{"compound": "ZnVMoO4", "space_group": "C2/c", "method": "r²SCAN+U", "bulk modulus B [GPa]": 178}
{"compound": "RbAu5", "space_group": "P6/mmm", "method": "r2SCAN meta-GGA", "bulk modulus B [GPa]": 86}
{"compound": "Pt2AgIn", "space_group": "P4/mmm", "method": "PET-OMat-S (machine-learned potential)", "bulk modulus B [GPa]": 151}
{"compound": "ZrNbTe3", "space_group": "C2/m", "method": "r²SCAN+rVV10", "bulk modulus B [GPa]": 80}
{"compound": "LiCN (lithium cyanide)", "space_group": "Pnma", "method": "PET-OMAD-S (machine-learned potential)", "bulk modulus B [GPa]": 7}
{"compound": "MnTi3O8", "space_group": "P63mc", "method": "r²SCAN+U", "bulk modulus B [GPa]": 150}
{"compound": "VNIBr3", "space_group": "P-1", "method": "PET-MAD-S 1.6+D3(BJ) (machine-learned potential)", "bulk modulus B [GPa]": 14}
{"compound": "Cs2NaCoH6", "space_group": "P-3m1", "method": "r2SCAN meta-GGA", "bulk modulus B [GPa]": 13}
{"compound": "Bi2O2(TeO3)", "space_group": "P1", "method": "r²SCAN+rVV10", "bulk modulus B [GPa]": 50}
{"compound": "TiAl5", "space_group": "C2/m", "method": "DFT (PBEsol)", "bulk modulus B [GPa]": 96}
{"compound": "Sc3NbSn2C2", "space_group": "P3m1", "method": "r2SCAN meta-GGA", "bulk modulus B [GPa]": 115}
{"compound": "LaZnAuAg", "space_group": "R3m", "method": "SevenNet-l3i5 (machine-learned potential)", "bulk modulus B [GPa]": 71}
{"compound": "Sr2PtH4", "space_group": "I4/mmm", "method": "BEEF-vdW", "bulk modulus B [GPa]": 38}
{"compound": "Ca6IrAu", "space_group": "P-31c", "method": "r2SCAN meta-GGA", "bulk modulus B [GPa]": 24}
{"compound": "Sn2PbSiO8", "space_group": "Cmm2", "method": "DFT (PBEsol)", "bulk modulus B [GPa]": 195}
{"compound": "CuMn5S8", "space_group": "F-43m", "method": "r2SCAN meta-GGA", "bulk modulus B [GPa]": 77}
{"compound": "Sr2CuGe", "space_group": "R3m", "method": "MACE-MPA-0 (machine-learned potential)", "bulk modulus B [GPa]": 24}
{"compound": "orthorhombic calcium hafnium oxide", "space_group": "Pnma", "method": "r2SCAN meta-GGA", "bulk modulus B [GPa]": 170}
{"compound": "Y8CO4N3", "space_group": "R-3m", "method": "r2SCAN meta-GGA", "bulk modulus B [GPa]": 158}
{"compound": "K2PtO2", "space_group": "I4/mmm", "method": "r²SCAN+rVV10", "bulk modulus B [GPa]": 35}
{"compound": "Hf4TaC4N", "space_group": "I4/m", "method": "r2SCAN meta-GGA", "bulk modulus B [GPa]": 271}
{"compound": "Ag8Mg3Ga4TaF28", "space_group": "P1", "method": "r2SCAN meta-GGA", "bulk modulus B [GPa]": 51}
{"compound": "KLiTiF6", "space_group": "P21/c", "method": "r2SCAN meta-GGA", "bulk modulus B [GPa]": 17}
{"compound": "Ta3Mg", "space_group": "P4/mmm", "method": "GAM", "bulk modulus B [GPa]": 141}
{"compound": "CrOBr (chromium oxide bromide)", "space_group": "Pmmn", "method": "r²SCAN+U+rVV10", "bulk modulus B [GPa]": 49}
{"compound": "Ag2VO2(AsO4)", "space_group": "P-1", "method": "r2SCAN meta-GGA", "bulk modulus B [GPa]": 63}
{"compound": "CaAgSn2S4", "space_group": "P2/m", "method": "r2SCAN meta-GGA", "bulk modulus B [GPa]": 63}
{"compound": "Sc4Ru2PdSn", "space_group": "R-3m", "method": "r2SCAN meta-GGA", "bulk modulus B [GPa]": 127}
{"compound": "Y6RuIr5", "space_group": "Immm", "method": "r2SCAN meta-GGA", "bulk modulus B [GPa]": 137}
{"compound": "C6H10Cu4I4N8S2", "space_group": "P-1", "method": "r²SCAN+rVV10", "bulk modulus B [GPa]": 17}
{"compound": "IrCu2Al4", "space_group": "Cmmm", "method": "r2SCAN meta-GGA", "bulk modulus B [GPa]": 150}
{"compound": "KSrBr3", "space_group": "R-3", "method": "r²SCAN+rVV10", "bulk modulus B [GPa]": 17}